Computed values

We ran DFT-LDA on Pt2Si (platinum silicide) (space group Immm) (using the Cu2Si cell parameters) and found that its calculated band gap is 0.0 eV.

When Li7O2Cl3 (space group I4/mmm) (at 3 GPa) is calculated with hybrid DFT (HSE06), the calculated band gap is 6.9 eV.

When MoFe3 intermetallic (space group I4/mmm) is calculated with DFT (r2SCAN) (remark: doubtful: it relaxed to a cell whose proportions differ from the given one's by over 8%), the calculated band gap is 0.0 eV.

When LaRh6Ge4 (space group P-6m2) is calculated with rMS-RPBEl, the calculated band gap is 0.0 eV.

In the lab, BaNi2P2 (I4/mmm) shows a band gap of 0 eV (122 type, a metal, no gap). When BaNi2P2 (space group I4/mmm) is calculated with DFT (r2SCAN), the calculated band gap is 0.0 eV.

We ran hybrid DFT (HSE06) on Li2Ba3Si2 (lithium barium silicide) (space group Pbcm) and found that its calculated band gap is 0.6 eV.

When Tl3Ca3Se2SCl3 (space group Cm) is calculated with hybrid DFT (HSE06), the calculated band gap is 3.2 eV.

We ran DFT (r2SCAN) on Ba3Ir2O9 (barium iridium oxide) (space group P-3m1) and found that its calculated band gap is 0.8 eV.

When PbGe3Si6 (space group Imm2) is calculated with hybrid DFT (HSE06), the calculated band gap is 0.3 eV.

When BiAsTe2S (space group R3m) is calculated with hybrid DFT (HSE06), the calculated band gap is 0.6 eV.

When SrCdIn (space group C2/m) is calculated with AM05, the calculated band gap is 0.0 eV.

We ran DFT-LDA on BaAgC2 (barium silver carbide) (space group P4/mmm) and found that its calculated band gap is 0.0 eV.